{"formula": "α-beryllium dibromide", "xc": "DFT (r2SCAN)", "(∂Eg/∂T)_V at 300 K [meV/K]": -0.51, "electron-phonon zero-point renormalization of the band gap (fixed lattice) [meV]": -253, "electron-phonon renormalization of the band gap at 300 K (fixed lattice) [meV]": -340}
{"formula": "Cu2Ga2TeS3", "sg": "C2, monoclinic", "xc": "DFT (r2SCAN)", "(∂Eg/∂T)_V at 300 K [meV/K]": -0.16, "electron-phonon zero-point renormalization of the band gap (fixed lattice) [meV]": -46, "electron-phonon renormalization of the band gap at 300 K (fixed lattice) [meV]": -75}